PET-OMAD-S (machine-learned potential) run on rhombohedral Hf3C2 (R3m, no. 160) finished: cell volume (hexagonal axes) = 220.5 Å³, number of formula units Z = 3, volume per atom = 14.70 Å³
GGA-PBE run on MgCd2ZnTe4 (I-4) finished: cell volume = 543.9 Å³, number of formula units Z = 2
GGA-PBE run on monoclinic Li2GeS3 (Cc, no. 9) finished: cell volume (Z = 4) = 499.0 Å³, volume per atom = 20.79 Å³
PET-OMAD-S (machine-learned potential) run on triclinic AlGa3Te6 (P1, no. 1) finished: cell volume = 306.7 Å³, number of formula units Z = 1
DFT-LDA run on orthorhombic BiSeCl (Pnma, no. 62) finished: cell volume = 316.3 Å³, number of formula units Z = 4
vdW-DF2 run on marcasite-type OsP2 finished: cell volume (6 atoms) = 97.56 Å³
r²SCAN+U+rVV10 run on rhombohedral CsCdCo2Br8 (R-3, no. 148) finished: cell volume (hexagonal axes, 36 atoms) = 1094 Å³, volume per atom = 30.40 Å³
MEAM (force field) run on Al2Co (P-3m1) (remark: doubtful: it relaxed to a cell whose proportions differ from the given one's by over 8%) finished: cell volume (3 atoms) = 41.71 Å³, volume per atom = 13.90 Å³
r²SCAN+rVV10 run on LiAg3Hg2Ge2Te8 (P-4) finished: cell volume (16 atoms) = 501.8 Å³
HSE run on monoclinic LaYTa2O8 (P2, no. 3) finished: cell volume = 156.3 Å³, number of atoms in the cell = 12
HSE run on triclinic Ca5Li (P-1, no. 2) finished: cell volume (Z = 1) = 242.7 Å³
GGA-PBEsol run on tetragonal TiTaC2 (P4/mmm, no. 123) finished: cell volume = 41.84 Å³, number of formula units Z = 1
r²SCAN+rVV10 run on monoclinic Sr2Dy2CuAuTe3Se3 (P21/m, no. 11) finished: cell volume (24 atoms) = 650.9 Å³, volume per atom = 27.12 Å³
r²SCAN run on rhombohedral Ta2VCo3 (R-3m, no. 166) finished: cell volume (hexagonal axes, 18 atoms) = 232.5 Å³, volume per atom = 12.92 Å³
r²SCAN+U run on tetragonal Ca2MnO4 (I4/mmm, no. 139) finished: cell volume = 161.0 Å³, number of formula units Z = 2
r²SCAN+D3(BJ) run on monoclinic Sb2AsSe2 (C2/m, no. 12) finished: cell volume (20 atoms) = 530.2 Å³
r²SCAN run on cubic LiScCoSb (F-43m, no. 216) finished: cell volume = 240.0 Å³, number of formula units Z = 4
r²SCAN run on Sr2Ca7 (P-62m) finished: cell volume = 413.6 Å³, number of atoms in the cell = 9
r²SCAN+D3(BJ) run on trigonal ordered In0.25Ga0.75Te0.5S0.5 (P3m1, no. 156) finished: cell volume = 215.2 Å³, number of atoms in the cell = 8
GGA-PBEsol run on monoclinic NaLiMn3O6 (C2, no. 5) finished: cell volume = 230.0 Å³, number of atoms in the cell = 22, volume per atom = 10.46 Å³
r²SCAN run on orthorhombic Pd2CuZn (Cmmm, no. 65) finished: cell volume = 108.1 Å³, number of atoms in the cell = 8
rVV10 run on Sn2SSeTe2 (P3m1) (remark: doubtful: it relaxed to a cell whose proportions differ from the given one's by over 8%) finished: cell volume = 171.3 Å³, number of formula units Z = 1
r²SCAN run on rock-salt PbSe (Fm-3m) finished: cell volume = 234.9 Å³, number of formula units Z = 4, volume per atom = 29.36 Å³
MACE-MPA-0 (machine-learned potential) run on paraelectric LiNbO3 (R-3c) finished: cell volume (hexagonal axes) = 335.0 Å³, number of formula units Z = 6
r²SCAN+rVV10 run on orthorhombic TlVCl2F (Cmcm, no. 63) finished: cell volume (Z = 4) = 431.6 Å³
GGA-PBE run on trigonal Co9O (P-3m1, no. 164) finished: cell volume = 221.6 Å³, number of formula units Z = 2
r²SCAN run on Zr2Si (P-62m) finished: cell volume = 178.5 Å³, number of atoms in the cell = 9
GGA-PBE run on tetragonal WTaCuAl5 (P4/mmm, no. 123) finished: cell volume = 122.4 Å³, number of formula units Z = 1
GGA-PBE run on monoclinic Li2ScYS4 (C2/m, no. 12) finished: cell volume (Z = 2) = 308.6 Å³, volume per atom = 19.29 Å³
SCAN run on MgHf3O4 (Pm-3m) finished: cell volume (8 atoms) = 90.15 Å³
r²SCAN+rVV10 run on cubic (NH4)2ReI6 (Fm-3m, no. 225) finished: cell volume = 1404 Å³, number of formula units Z = 4, volume per atom = 20.64 Å³
GGA-PBE run on hexagonal Nb (P6/mmm, no. 191) finished: cell volume = 131.2 Å³, number of atoms in the cell = 7